Computed values

r2SCAN+rVV10 run on BiGaSe3 (space group P21/m) finished: hole effective mass along [100] = 0.41 m_0, hole eff. mass (b direction) = 0.57 m_0, c-axis hole mass mh,c = 5.6 m_0
r2SCAN meta-GGA run on cubic barium bismuth platinum oxide Ba2BiPtO6 (space group #225) finished: closest Pt–O contact distance = 2.02 Å, closest Bi–O contact distance = 2.20 Å, closest Ba–O contact distance = 2.98 Å
r2SCAN meta-GGA run on tetragonal La-Zn compound La3Zn (space group #123) finished: volume dependence of the magnetic moment, ∂ln m/∂ln V = 1.39, bulk modulus B = 33.4 GPa
r2SCAN meta-GGA run on La2Rh3Ge (space group R-3m) finished: 5d orbital population per La atom (occupied states) = 2.2, EF-referenced center of mass of the occupied La 5d partial DOS = -2.90 eV, 4f orbital population per La atom (occupied states) = 0.3, EF-referenced center of mass of the occupied La 4f partial DOS = -2.09 eV, 4d orbital population per Rh atom (occupied states) = 8.3, EF-referenced center of mass of the occupied Rh 4d partial DOS = -2.59 eV
r2SCAN with HSE06's shift run on a-Ga0.11Ge0.4Se0.49 (remark: a learned potential made the glass) finished: index of refraction (n) for 1550 nm light = 3.482
r2SCAN+rVV10 run on tetragonal Cs-Ca-Bi compound CsCaBi (space group #129) finished: electric field gradient (EFG) Vzz at cesium nuclei = -0.39 ×10²¹ V/m², asymmetry parameter η of the Cs EFG tensor = 0.00, size of the Cs NMR quadrupolar coupling CQ = 0.032 MHz, highest pure quadrupole resonance frequency of cesium = 0.007 MHz, electric field gradient (EFG) Vzz at calcium nuclei = 1.60 ×10²¹ V/m², asymmetry parameter η of the Ca EFG tensor = 0.00
r2SCAN meta-GGA run on Ca2LaSnN (space group P4/mmm) finished: modulus of rigidity = 52.6 GPa, Young's modulus = 125 GPa, Poisson's ratio = 0.19, crystallographic density Dx = 4.77 g/cm³, bulk modulus B = 66.4 GPa, universal elastic anisotropy (AU) = 0.05
r2SCAN+rVV10 run on monoclinic Al2O3(100)/orthorhombic PdSe2(001) interface finished: ideal work of separation (W_sep) = 0.45 J m-2, closest atomic contact across the interface = 2.85 Å, interfacial dipole = 0.17 eV
r2SCAN meta-GGA run on orthorhombic Lu-Cu compound LuCu (space group #63) finished: modulus of rigidity = 20.9 GPa, Young's modulus = 57.7 GPa
r2SCAN meta-GGA run on Y4GaSbN (space group Cmcm) finished: yttrium 4d density of states at the Fermi energy per eV per yttrium atom = 0.84, gallium 4s density of states at the Fermi energy per eV per gallium atom = 0.013, gallium 4p density of states at the Fermi energy per eV per gallium atom = 0.26, antimony 5s density of states at the Fermi energy per eV per antimony atom = 0.009, antimony 5p density of states at the Fermi energy per eV per antimony atom = 0.075, nitrogen 2p density of states at the Fermi energy per eV per nitrogen atom = 0.067
DFT (PBEsol) run on tetragonal Mn-Ni-Ga compound MnNi5Ga4 (space group #123), at 20 GPa finished: average volume per atom = 10.9 Å³ per atom
r2SCAN meta-GGA run on monoclinic platinum gold boride Pt3AuB (space group #12) finished: platinum 5d density of states at the Fermi energy per eV per platinum atom = 0.29, gold 5d density of states at the Fermi energy per eV per gold atom = 0.12, boron 2p density of states at the Fermi energy per eV per boron atom = 0.15